DFT results

With DFT-LDA, we obtain for Pb2Bi2STe4 [R3m] a harmonic mean of the directional hole effective masses of 1.554 mₑ.
With r²SCAN+D4, we obtain for triclinic C9H3BCl4F2N2 [P-1, no. 2] (3 GPa) a harmonic mean of the directional hole effective masses of 1.938 mₑ.
Calculations on cubic TaIrSi [F-43m, no. 216] with AM05 yield a harmonic mean of the directional hole effective masses of 0.682 mₑ.
With r²SCAN+D3(BJ), we obtain for orthorhombic ordered FrBr0.8I0.2 [Immm, no. 71] (remark: doubtful) a harmonic mean of the directional hole effective masses of 1.270 mₑ.
Calculations on C4S6 [P21/c] (-3% biaxial strain in the (010) plane) with TASK yield a harmonic mean of the directional hole effective masses of 2.483 mₑ.
Calculations on rhombohedral CuCr2IO6 [R3, no. 146] with r2SCAN meta-GGA (remark: doubtful) yield a harmonic mean of the directional hole effective masses of 5.194 mₑ and a highest spin moment of any atom of 2.545 μ_B.
With r2SCAN meta-GGA, we obtain for tetragonal ordered Cs0.5K0.5LiSe [P4mm, no. 99] a harmonic mean of the directional hole effective masses of 0.977 mₑ.
With r2SCAN meta-GGA, we obtain for monoclinic La5LuBi2O6 [Cm, no. 8] a harmonic mean of the directional hole effective masses of 0.367 mₑ, a maximum phonon frequency at Γ (simulation cell) of 487.9 cm-1 and a ΔE_mix vs. C2/m La3BiO3 and C2/m Lu3BiO3 of 43.72 meV/atom.
Calculations on monoclinic SrZn2F6 [C2/m, no. 12] with DFT (PBEsol) (remark: doubtful) yield a harmonic mean of the directional hole effective masses of 5.335 mₑ.
With r2SCAN meta-GGA, we obtain for cubic ordered Zr0.75Ti0.25O2 [P-43m, no. 215] ((001) biaxial strain, ε = +2.4%) (remark: doubtful: two programs disagree under PBEsol) a harmonic mean of the directional hole effective masses of 1.964 mₑ.
Calculations on ZrP2O6H2 [P-3m1] (-1.6% biaxial strain in the (0001) plane) with DFT-LDA (remark: doubtful) yield a harmonic mean of the directional hole effective masses of 1.804 mₑ.
With MS1, we obtain for tetragonal AgGaSiSe4 [I-4, no. 82] a harmonic mean of the directional hole effective masses of 0.943 mₑ.
With BLYP, we obtain for tetragonal ordered ZnSn0.5Si0.5P2 [I-4, no. 82] a harmonic mean of the directional hole effective masses of 0.193 mₑ.
Calculations on trigonal MoCl6 [P-31m, no. 162] (2 GPa) with DFT-LDA (remark: doubtful) yield a harmonic mean of the directional hole effective masses of 1.631 mₑ.
Calculations on orthorhombic Rb2Li2ZrTe4 [C222, no. 21] with DFT (PBEsol) yield a harmonic mean of the directional hole effective masses of 0.619 mₑ, a polycrystalline shear modulus in the Voigt-Reuss-Hill approximation of 8.16 GPa, a VRH-averaged elastic modulus E of 20.58 GPa, a polycrystalline Poisson's ratio ν (Hill average) of 0.260, an aggregate compressional wave velocity VP of 2.448 km/s and a transverse wave speed cT in a polycrystalline solid of 1.394 km/s.
With DFT (PBEsol), we obtain for monoclinic Zn2SnSe3S [Cm, no. 8] a harmonic mean of the directional hole effective masses of 0.248 mₑ, a median energy of optical excitations of 4.495 eV and a ΔE_mix vs. P-42m Zn2SnSe4 and P-42m Zn2SnS4 of 3.178 meV/atom.
Calculations on Mg2Zn4Se5S [P1] with r2SCAN meta-GGA yield a harmonic mean of the directional hole effective masses of 0.386 mₑ.
Calculations on tetragonal MgGeP2 (magnesium germanium phosphide) [I-42d, no. 122] ((001) biaxial strain, ε = +3%) with SCAN yield a harmonic mean of the directional hole effective masses of 0.287 mₑ, a ΔE vs. the undeformed cell of 9.592 meV/atom and a direction-averaged in-plane stress σip (positive for tension) of 2.323 GPa.
With SCAN, we obtain for cubic Ba2AlTaO6 (barium aluminum tantalate) [Fm-3m, no. 225] (remark: doubtful) a harmonic mean of the directional hole effective masses of 1.220 mₑ.
With GFN1-xTB (tight binding), we obtain for GeC7 [Cm] a harmonic mean of the directional hole effective masses of 0.869 mₑ and a ΔH_mix from the P63/mmc end members Ge and C of 926.7 meV/atom.
Calculations on KLiZn3O4 [Cm] (+1% biaxial strain in the (001) plane) with SG4 yield a harmonic mean of the directional hole effective masses of 1.087 mₑ.
Calculations on rhombohedral NaGeCl3 [R3c, no. 161] with DFT (PBEsol) yield a harmonic mean of the directional hole effective masses of 0.696 mₑ, a polycrystalline shear modulus in the Voigt-Reuss-Hill approximation of 4.44 GPa, a VRH-averaged elastic modulus E of 11.18 GPa, a C11 of 15.15 GPa and a C12 of 7.53 GPa.
With DFT (PBEsol), we obtain for orthorhombic Ga4B3P7 [Imm2, no. 44] (in the unit cell of Al4B3P7) a harmonic mean of the directional hole effective masses of 0.251 mₑ.
With r²SCAN+D3(BJ), we obtain for triclinic C14H12N2O4 [P-1, no. 2] ((001) biaxial strain, ε = +1.6%) (remark: doubtful: the cell may not be fully relaxed) a harmonic mean of the directional hole effective masses of 4.064 mₑ.